[PBE] Ba3HfO9Pb2 (P4/mmm): cell volume = 238.4 Å³, number of formula units Z = 1
[r2SCAN] CrMn2Rh12W (I4/mmm): cell volume = 442.7 Å³, number of atoms in the cell = 32
[PBEsol] NPdZr2 (R-3m): cell volume (hexagonal axes) = 184.3 Å³, number of formula units Z = 3
[SevenNet-0 (machine-learned potential)] I5LiNa4 (R-3m): cell volume (hexagonal axes) = 992.5 Å³, number of formula units Z = 3